First-principles data

r²SCAN predicts that RbHg(CO$_3$)F (P$\bar{6}$m2) has a r2SCAN-calculated ε$_{inf}$ of 3.35.

PBEsol gives aluminum antimonide (+1.5% uniaxial strain along [001]) a G$_{VRH}$ of 29.08 GPa, an isotropic Young's modulus in the Voigt–Reuss–Hill (VRH) scheme of 73.62 GPa, a strain energy of 1.153 meV atom⁻¹, an applied uniaxial stress (σ > 0 for tension) of 0.836 GPa and a ν$_H$ of 0.266. As measured, unstrained AlSb (F-43m) has a shear modulus of 32.5 GPa (isotropic average) and a Poisson's ratio of 0.26 (polycrystal, 298 K). As measured, unstrained AlSb (zincblende, F-43m) has a Young's modulus of 79.4 GPa (isotropic polycrystal average).

PBEsol gives Li$_2$AuGe (F$\bar{4}$3m) an ω$_{log}$ of 11.9 meV, a London magnetic penetration depth of the defect-free crystal of 35 nm, a clean-limit coherence length of 1493 nm and an electron–phonon coupling constant times mean square phonon energy of 198 meV².

r2SCAN+rVV10 predicts that CsCaSb (P4/nmm) has a calculated density of 3.83 g/cc, an E$_{compound}$ − E$_{competing}$ phases of -97 meV atom⁻¹ and an energy of cohesion of 2.96 eV atom⁻¹.

HSE06 with PBEsol spin-orbit and vibrational shifts predicts that CuGaO$_2$ with Mg impurities at 10^20.7 cm⁻³, obtained under growth conditions of T = 700 °C, anion share 0.7 and Cu share 1 has an acceptor level E$_A$ of 0.452 eV.

revPBE predicts that NbTiCN (P3m1) has an average volume per atom of 11 Å³/atom.

PBEsol predicts that a (010) slab of Al$_2$InGaTe$_3$Se (Immm) (8.8 Å film) has an E$_{surf}$ of 0.3 J m⁻².

r2SCAN with independent particles and LDA's gap gives Ba$_2$ZnH$_6$ (Fm$\bar{3}$m) (gap: own, wavelength: 589, thickness: 500) an IPA optical dielectric constant of 5.93.

PBEsol predicts that a (001) slab of VPtNi (C2/c) (6.4 Å film) has an average nearest-neighbor distance of 2.504 angstrom, a film thickness measured between the outermost atomic centers of 4.306 angstrom and a min. internuclear distance of 2.478 angstrom.

rSCAN predicts that zinc-blende ZnS (F$\bar{4}$3m) (at 5 GPa) has an electron band mass of 0.21 m_e. Experimentally, ZnS (cubic, F-43m) at ambient pressure has an electron mass of 0.34 m_e.

PBE gives HfNiGe (F$\bar{4}$3m) (-1.2% biaxial strain in the (001) plane) a directionally averaged hole effective mass (harmonic mean) of 0.504 m_e, a strain energy of 3.393 meV atom⁻¹ and a direction-averaged in-plane stress σ$_{ip}$ (positive for tension) of -3.524 GPa.

MACE-MPA-0 (machine-learned potential) predicts that InBP$_2$ (R$\bar{3}$m) has a formation enthalpy of 0.4 eV atom⁻¹.

vdW-DF-cx predicts that ScSI (Pmmn) has an average volume per atom of 29 Å³/atom.

r²SCAN predicts that KLiBe$_2$As$_2$ (P$\bar{3}$m1) has a calculated density of 3.14 g/cc and an energy of cohesion of 3.17 eV atom⁻¹.

r2SCAN+rVV10 gives TbH$_2$Br (R$\bar{3}$m) a shear modulus of 25 GPa and a Young's modulus (Y) of 63 GPa.

r²SCAN gives TiPt$_2$Zn (Fm$\bar{3}$m) a calculated density of 13.98 g/cc, an energy of cohesion of 5.20 eV atom⁻¹ and an electronic density of states at the Fermi level N(E$_F$) of 0.59 per eV per atom.